* FrLiSO3·2H2O [Cm, #8]: r²SCAN shifted to the HSE06 gap long-wavelength index of refraction 1.60, high-frequency dielectric constant ε_∞ 2.54, optical constant n at 589 nm 1.61, optical birefringence (λ → ∞) 0.027, birefringence at a wavelength of 589 nm 0.029, ν_d 54